First-principles data

| Crystal | Space group | System | Theory | Remark | Result |
|---|---|---|---|---|---|
| cubic pyrochlore AgO₃Sb | - | - | RPBE | - | ΔH_f -0.82 eV atom⁻¹ |
| AgF₆Zn | #163 | - | r²SCAN shifted to the HSE06 gap | - | theoretical energy difference ΔE (absorption onset minus band gap) 0.11 eV; photon energy at which the direct absorption coefficient reaches 10 μm⁻¹ 1.76 eV; α_dir(589 nm) 17 per μm; ideal solar cell efficiency for a 0.5 μm thick absorber with direct absorption only 27.1 % |
| Ga₂Na₂OSe₃ | #5 | - | GGA-PBEsol | - | theoretical bandgap 1.69 eV |
| Amm2 BaTiO3(100) on F-43m NbFeSb(110) | - | - | r²SCAN+rVV10 | - | work of separation 1.70 J m⁻²; minimum distance across the interface d_min 1.97 Å; interface dipole potential 0.10 eV |
| NdSb | Fm-3m | holes | r²SCAN with spin–orbit coupling | The undoped crystal's own electrons and holes change the coefficient by 10 μV/K or more up to 10²¹ per cm³ at 300 K, up to 10²¹ at 600 K and up to 10²¹ at 900 K, and the second set's often at heavier doping and lower temperature too. Those values, of which some even have their sign reversed, hang on the overlap, and on giving electrons and holes the same relaxation time. r2SCAN can close a real gap. In the DFT code and without spin-orbit coupling, HSE06 gives these bands no gap | S (600 K, doping 1e+18 cm⁻³) -15 μV/K; S (600 K, doping 1e+19 cm⁻³) -15 μV/K; S (600 K, doping 1e+20 cm⁻³) -13 μV/K; S (600 K, doping 1e+21 cm⁻³) 20 μV/K |
| GaInSrZn₂ | #107 | - | r²SCAN | - | elastic constant C11 107 GPa; elastic constant C12 13.1 GPa; elastic constant C13 39.5 GPa; elastic constant C33 91.3 GPa; elastic constant C44 22.8 GPa; elastic constant C66 25.5 GPa |
| LiZrNiGa | F-43m | at 300 K | r²SCAN | - | phonon frequency below which 50% of the heat is carried 118 cm^-1; phonon frequency below which 90% of the heat is carried 171 cm^-1 |
| BaBiCuF7 | P1 | - | r²SCAN | - | theoretical bandgap 1.62 eV |
| CaLu2Po4 | P2/m | neutral Lu vacancy (site 2 of 2), 28-atom cell, from the pure elements | BEEF-vdW | doubtful: it includes the strain energy of another functional's geometry | defect formation energy 3.74 eV |
| Cd₃SeTe₂ | #36 | neutral Cd-site vacancy (V_Cd), under cadmium-rich conditions | r²SCAN+rVV10 | - | defect formation energy 2.87 eV |
| CsGeO₂RbS | #12 | - | r²SCAN | - | electron band mass 0.42 mₑ |
| NTi₂Zn MAX phase | - | (10-11) slab, half a layer of N termination above Zn | r²SCAN | - | surface formation energy 1.94 J m⁻² |
| Ca₄Hf₄O₁₁ | #6 | - | r²SCAN | - | K_0 148 GPa |
| Ni₂Sc₅Te₂ | #62 | - | r²SCAN | - | N(E_F) 0.66 per eV per atom |
| GaInO₄Zn | #160 | K on the In site (K_In) | HSE | further charges may be stable | emission FWHM at 300 K for electron capture in charge state -1 0.61 eV |
| LaLu₃S₆ | #11 | - | r²SCAN | - | band gap pressure coefficient -39.3 meV/GPa; theoretical hydrostatic deformation potential of the gap (dE_g/dlnV) 3.08 eV; theoretical hydrostatic deformation potential of the lowest direct gap (dE/d ln V) 3.08 eV; bulk modulus (K) 78.5 GPa |
| P63/mmc Zr2InN(0001) on Cmcm InPO4(001) | - | - | r²SCAN+rVV10 | - | minimum distance across the interface d_min 2.19 Å; interface dipole potential 0.120 eV |
| Au₂Ga₂SrY | #164 | - | HSE | - | density of states within about 0.2 eV of the Fermi energy 0.410 states/eV per atom |
| BrLuTe | #59 | - | r²SCAN+rVV10 | - | d_NN(Lu–Br) 2.76 Å; d_NN(Lu–Te) 2.99 Å |
| Hf4Al5 | I4/mmm | (301) surface | r²SCAN | - | surface formation energy 1.75 J m⁻² |
| Cu2SnTe3 | Imm2 | -0.8% biaxial strain in the (001) plane | r²SCAN | - | density of states within about 0.2 eV of the Fermi energy 0.090 states/eV per atom; elastic strain energy 0.738 meV atom⁻¹; direction-averaged in-plane stress σ_ip (positive for tension) -0.521 GPa |
| Ca2PbSi3O9 | P-1 | - | r²SCAN | - | one-dimensional rms displacement of Ca atoms at 0 K 0.049 Å; one-dimensional rms displacement of Pb atoms at 0 K 0.036 Å; one-dimensional rms displacement of Si atoms at 0 K 0.042 Å; one-dimensional rms displacement of O atoms at 0 K 0.058 Å |
| R-3m B6As(01-12) on P21/m V2O5(001) | - | - | r²SCAN+rVV10 with HSE06 band edges | - | valence band offset of B₆As with respect to V₂O₅ 0.919 eV; conduction band offset of B₆As with respect to V₂O₅ 1.48 eV |
| β-NV₂ | #162 | - | r²SCAN | - | pressure coefficient dω/dp of the highest optical phonon 3.8 cm-1/GPa; γ_i of the highest-frequency mode 1.61; lowest mode gamma of vibrations at 50 cm-1 or higher 0.75; elastic bulk modulus 287 GPa |